Simulation summary

Na2O2 (space group No. 189) by PBE+D3 → theoretical E_gap 1.90 eV
Cu2AsCl6 (space group No. 15) by r2SCAN+U+rVV10 → DOS at the Fermi level 0.36 per eV per atom
NbHf (space group No. 74) by r²SCAN → V/N 20.1 A^3/atom
Sc2HfTaOs4 (space group R-3m), (12-38) surface by r²SCAN → work function Φ 3.76 eV
Ho2CoIn8 (space group P4/mmm) by r²SCAN → distance between the nearest cobalt and indium atoms 2.69 angstrom, shortest In–In distance 2.87 angstrom, distance between the nearest holmium and indium atoms 3.21 angstrom
In2CaBa2As4 (space group No. 12) by r2SCAN + spin-orbit coupling (remark: The undoped crystal's own electrons and holes change the coefficient by 10 μV/K or more up to 10¹⁹ per cm³ at 600 K and up to 10¹⁹ at 900 K, and the second set's often at heavier doping and lower temperature too. Those values, of which some even have their sign reversed, hang on the gap, and on giving electrons and holes the same relaxation time. r2SCAN usually makes a gap too narrow. HSE06 gives these bands a gap of 0.76 eV) → undoped thermopower at room temperature with ∇T along the direction of best electrical conduction -825 μV/K, undoped thermopower at 600 K with ∇T along the direction of best electrical conduction -487 μV/K, undoped thermopower at 900 K with ∇T along the direction of best electrical conduction -378 μV/K, intrinsic Seebeck coefficient along the second most conductive axis at room temperature 222 μV/K, intrinsic Seebeck coefficient along the second most conductive axis at 600 K 254 μV/K, intrinsic Seebeck coefficient along the second most conductive axis at 900 K 272 μV/K
VMgF6 (space group No. 2), (101) surface, F-terminated, with 2 F beneath by r2SCAN+U → surface energy γ 0.32 J/m2
Mo5Ni (space group No. 65) by HSE06 → ΔHf 0.26 eV atom⁻¹
In3BiS4 (space group No. 9), p-type conduction by r2SCAN + spin-orbit coupling (remark: The undoped crystal's own electrons and holes change the coefficient by 10 μV/K or more up to 10¹⁸ per cm³ at 600 K and up to 10¹⁹ at 900 K, and the second set's often at heavier doping and lower temperature too. Those values, of which some even have their sign reversed, hang on the gap, and on giving electrons and holes the same relaxation time. r2SCAN usually makes a gap too narrow. HSE06 gives these bands a gap of 1.05 eV) → maximum PF/τ at room temperature 6.1 ×10¹⁰ W/(m K² s), maximum PF/τ at 600 K 9.3 ×10¹⁰ W/(m K² s), maximum PF/τ at 900 K 9.5 ×10¹⁰ W/(m K² s)
BaSi2O2N2 (space group No. 60) by r²SCAN (remark: has imaginary modes; without LO-TO splitting) → maximum zone-center phonon frequency (no LO-TO splitting) 1092 1/cm
CoSrSi (space group No. 129) by r²SCAN → theoretical density 4.23 g/cm³, energy relative to competing phases -15 meV/atom, E_coh per atom 4.14 eV atom⁻¹, N(EF) 0.48 per eV per atom
monoclinic HfO2, pair made of sulfur substituting for oxygen and the copper interstitial by r²SCAN (remark: S_O–Cu_i(+6) may not be converged; a level of S_O–Cu_i may be missing) → transition level (+4/+6) above Ev 0.25 eV
Cr2PrSi2C (space group No. 123) by r²SCAN → unscreened plasma frequency 2.23 eV, rms band velocity at the Fermi level 2.50 ×10⁵ m/s, product of resistivity and mean free path 28.6 ×10⁻¹⁶ Ω m², minimum unscreened plasma frequency 2.08 eV, maximum plasma frequency 2.30 eV, ρ × λ (best axis) 25.0 ×10⁻¹⁶ Ω m²
HfSnS3 (space group P21/c) by r²SCAN → theoretical density 5.57 g/cm³, energy relative to competing phases 45 meV/atom, E_coh per atom 4.94 eV atom⁻¹; vs lab value: HfSnS3 (orthorhombic, Pnma): density 5.578 g/cm³ (calculated from X-ray cell)
PtSeS (space group No. 156), at 600 K by r2SCAN+rVV10 → κL 26 W/m·K, isotopically pure lattice thermal conductivity 26 W/m·K, κ_lat (grain size 100 nm) 15 W/m·K, lattice thermal diffusivity (D_lat) 13 mm²/s, constant-volume volumetric heat capacity ρc_v 2.04 MJ/(m³ K), heat-capacity-weighted anharmonic linewidth (% of frequency) 0.83
Ga12ZnK4P10 (space group No. 217), temperature: 900, bands: hse06, carriers: electrons, doping: 19 by phonons at Γ and the response to a field (r2SCAN) → static dielectric constant εs (AMSET input) 14.8, effective polar phonon frequency in energy units 27 meV